Simulation summary

compound, symmetry, functional, worst-axis ρ0λ [×10⁻¹⁶ Ω m²]
LaYCo4B4, P4/mmm, DFT-r2SCAN, 19.6
tetragonal Ta2VIr, "P4_2/mmc, no. 131", DFT-r2SCAN, 17.2